Crystal & Symmetry & Functional & Result & measured \\
\hline
Nb2C & Pnma & DFT-r2SCAN & energy of formation -0.59 eV/atom & Nb2C (phase not stated): formation enthalpy -45.4 kcal/mol, or -0.656 eV/atom (298 K) \\
AcGeRuO$_6$ & P$\bar{3}$1c & DFT-r2SCAN & electron density of states mass 5.7 m_e; effective density of conduction states at 300 K 3.4e+20 per cm³; distance to the next conduction band of its spin 0.00 eV; hole mass 5.9 m_e; hole density of states mass 5.5 m_e; effective density of valence states at 300 K 3.2e+20 per cm³ & - \\
Ga$_3$InAu$_2$Ti$_2$ & Fmmm & DFT (LDA) & calculated band gap 0.00 eV & - \\
RuNaO$_3$ & R$\bar{3}$ & DFT-r2SCAN & quadrupole coupling size (Ru) 59.3 MHz; highest NQR line (Ru) 17.8 MHz; field gradient Vzz (O) -4.45 ×10²¹ V/m²; field gradient's asymmetry (O) 0.92; quadrupole coupling size (O) 2.75 MHz; highest NQR line (O) 0.738 MHz & - \\